Computed values

Ba2PrSbO6 (R-3) by r²SCAN => D_calc 6.57 g/cm^3; vs experiment: Ba2PrSbO6 (Fm-3m): density = 6.676 g/cm³
NaMgSb (P4/nmm) by r²SCAN => D_calc 3.41 g/cm^3, ΔE vs. competing phases -118 meV/atom, cohesive energy of the solid 2.44 eV atom⁻¹
CsKLiSb (P21/m) by PBEsol => D_calc 3.321 g/cm^3, nearest-neighbor distance averaged over all atoms 3.165 Å, a-axis length 6.503 Å, b lattice parameter 6.304 Å, c 7.580 Å, conventional-cell β 104.6 degrees
EuAuTeF (P4/nmm) by PBEsol => D_calc 9.877 g/cm^3, nearest-neighbor distance averaged over all atoms 2.692 Å, a-axis length 4.207 Å, c 9.413 Å, average of the 8 shortest interatomic distances from the Au site 2.923 Å